Computed values

Q: What does DFT-r2SCAN give for Zn2InTaN4 in Pmn21?
A: The electron Frohlich coupling is 0.840, the electron polaron binding is 59 meV, the electron polaron mass is 0.64 m_e, the hole Frohlich coupling is 1.34, the hole polaron binding is 95 meV and the hole polaron mass is 1.8 m_e.

Q: What does r2SCAN with HSE06 band edges give for Fe on Li's site in LiPrO2 in P21/c (in the growth that favours it most) (remark: further charges may be stable)?
A: The formation energy with Fermi level at valence band top (charge +3) is -4.46 eV, the formation energy with Fermi level at valence band top (charge +2) is -3.90 eV, the formation energy with Fermi level at valence band top (charge +1) is -1.73 eV, the formation energy with Fermi level at valence band top (charge 0) is 1.57 eV, the formation energy with Fermi level at valence band top (charge -1) is 5.83 eV and the formation energy with Fermi level at valence band top (charge -2) is 10.89 eV.

Q: What does r2SCAN+rVV10 and r2SCAN give for Ag2CdSiTeSe3 in Cm?
A: The elastic constant (C44) is 17.7 GPa, the elastic constant (C55) is 14.9 GPa, the elastic constant (C66) is 8.3 GPa, the elastic constant (C15) is 3.0 GPa, the elastic constant (C25) is 3.6 GPa and the elastic constant (C35) is 4.7 GPa.

Task: estimate the DFT-r2SCAN result for chi-phase Zr5Re24.
Answer: interband ε2 (3 eV) 27 and interband ε2 (5 eV) 16

Q: What does r2SCAN with HSE06 band edges give for a Va_{Ca} center in ordered Sr0.5Ca0.5O in I41/amd?
A: The unpaired electrons (charge -1) is 1 and the unpaired electrons (charge -2) is 0.00.

Q: What does r2SCAN+rVV10 give for Immm V3B4(001) on Pm-3m BaSnO3(110), fit 3?
A: The shortest distance across is 1.75 Å and the interface dipole is -0.209 eV.

Q: What does mBEEF give for Pt2Ni3Al5 in P4/mmm (remark: doubtful: it includes the strain energy of another functional's geometry)?
A: The energy of formation is -0.92 eV per atom.

Task: estimate the r2SCAN+U+rVV10 result for CeNiCl6 in P-31m.
Answer: net moment 0.00 μB per atom

Q: What does DFT-r2SCAN give for Ca4PtIn in C2/c?
A: The mean Bader charge (Ca) is 1.23 e, the mean Bader charge (Pt) is -2.13 e and the mean Bader charge (In) is -2.78 e.

Task: estimate the DFT-r2SCAN result for Sr2Pd3GaSn4 in P-4m2.
Answer: electrons per atom (filled shells, Pd 4d) 9.4, band centre from the Fermi level (filled shells, Pd 4d) -3.22 eV, electrons per atom (filled shells, Ga 4s) 1.2, band centre from the Fermi level (filled shells, Ga 4s) -6.60 eV, electrons per atom (filled shells, Ga 4p) 2.3 and band centre from the Fermi level (filled shells, Ga 4p) -3.59 eV

Task: estimate the DFT-r2SCAN result for MnPt5 in P4/mmm.
Answer: theoretical band gap 0.00 eV

Q: What does DFT-r2SCAN give for LaHf2Ir2 in I4/mmm?
A: The resistivity times mean free path along worst axis is 19.6 ×10⁻¹⁶ Ω m².